Computed values

Na7LiSe4 (P-43m) was studied in PET-OMAD-S (machine-learned potential), where its bulk modulus equals 26 GPa.